trigonal SnSi2 in P3m1 / CHGNet 0.3.0 (machine-learned potential) / unit cell volume 151.4 Å³ / number of atoms in the cell 6
BaLaBiNiO6 in I-4 / r2SCAN+U / unit cell volume (20 atoms) 275.2 Å³ / volume per atom 13.76 Å³
orthorhombic WMoTa2S8 in Pmm2 / r2SCAN+D3(BJ) / unit cell volume (12 atoms) 224.5 Å³
tetragonal Ti2PbSrO6 in I-42m / GGA-PBEsol / unit cell volume (Z = 2) 238.7 Å³ / volume per atom 11.93 Å³
CaLaNi2Si4 in Amm2 / r²SCAN / unit cell volume (16 atoms) 278.1 Å³ / volume per atom 17.38 Å³
rhombohedral In2Al2As3Bi in R3m / PET-MAD-S 1.6 (machine-learned potential) / unit cell volume (hexagonal axes) 662.9 Å³ / number of atoms in the cell 24
monoclinic Au4Pd5Ti in C2/m / r²SCAN / unit cell volume 317.2 Å³ / number of atoms in the cell 20 / volume per atom 15.86 Å³
tetragonal TiNbC2 in P4/mmm / r²SCAN / unit cell volume 42.97 Å³ / number of atoms in the cell 4
L12 Pt3Ga in Pm-3m / MACE-MPA-0 (machine-learned potential) / unit cell volume 61.30 Å³ / number of formula units Z 1
monoclinic ZnMgSeS in Cc / PET-OMat-S (machine-learned potential) / unit cell volume 374.0 Å³ / number of formula units Z 4 / volume per atom 23.37 Å³
CuZn2AlS4 in I-42m / r2SCAN+D3(BJ) / unit cell volume (Z = 2) 298.7 Å³
orthorhombic WYO4 in Cmmm / r²SCAN / unit cell volume 155.7 Å³ / number of formula units Z 2 / volume per atom 12.98 Å³